Simulation summary

r2SCAN+rVV10 predicts that PtSeTe on Mo0.25W0.75Se2 has an interlayer adhesion energy of 15.82 meV Å⁻², a van der Waals gap of 3.658 angstrom and an interface dipole energy of -0.059 eV.